First-principles data

- Fe2Ir3RhPt3 (Cm): PBEsol (remark: not the ground state) unit cell volume 248.1 Å³, number of formula units Z 2
- Ba2SrV2O8 (R-3m): revTPSS cell volume V (hexagonal axes, Z = 3) 602.9 Å³, volume per atom 15.46 Å³
- TiFeCoSi (F-43m): PBEsol unit-cell volume (Z = 4) 180.7 Å³
- MoCo3B2 (P6/mmm): PET-OMat-S (machine-learned potential) volume of the conventional unit cell 58.14 Å³, number of formula units Z 1
- SrZn5 (F-43m): r²SCAN volume of the conventional unit cell 448.4 Å³, number of formula units Z 4
- KSrIrWO6 (F-43m): r2SCAN+U unit-cell volume (Z = 4) 490.4 Å³, volume per atom 12.26 Å³
- SRO (I4/mcm): PBE volume of the unit cell (20 atoms) 248.7 Å³
- TiCuAl4 (I4/mmm): PET-MAD-S 1.6 (machine-learned potential) unit cell volume (12 atoms) 220.6 Å³
- InAl2N3 (Cmc21): r2SCAN+rVV10 unit cell volume (Z = 4) 283.2 Å³, volume per atom 11.80 Å³
- Pt4PdNi (Cmmm): EAM (force field) volume of the conventional unit cell (Z = 2) 175.5 Å³
- Ca2AgO2(AsO4) (Cmc21): r²SCAN cell volume (Z = 4) 580.4 Å³
- NbS2H (R3m): HSE06+D3(BJ) unit cell volume (hexagonal axes) 167.0 Å³, number of atoms in the cell 12, volume per atom 13.92 Å³